r2SCAN+rVV10 run on triclinic Sm4(HO2)(SeO4)4(OH)3·4H2O (P1) finished: unit cell volume (45 atoms) = 500.9 Å³
r2SCAN run on orthorhombic Zn2BeWN4 (Pmn21) finished: unit cell volume (Z = 2) = 175.7 Å³
PBEsol run on trigonal CoP2O6 (P-31m) (remark: not the ground state) finished: unit cell volume = 77.16 Å³, number of formula units Z = 1
LDA run on rhombohedral Sb2S3 (R-3m) finished: unit cell volume (hexagonal axes, 15 atoms) = 344.5 Å³, volume per atom = 22.97 Å³
r2SCAN run on monoclinic Ta5B3 (P2/m) finished: unit cell volume = 627.8 Å³, number of atoms in the cell = 48
r2SCAN run on orthorhombic ZnAlAsSe (Pmm2) finished: unit cell volume = 91.32 Å³, number of formula units Z = 1
r2SCAN run on monoclinic Li6Yb(BO3)3 (P21/c) finished: unit cell volume (76 atoms) = 736.4 Å³
r2SCAN run on rhombohedral Sr2SbCl (R-3m) finished: unit cell volume (hexagonal axes) = 418.1 Å³, number of atoms in the cell = 12, volume per atom = 34.84 Å³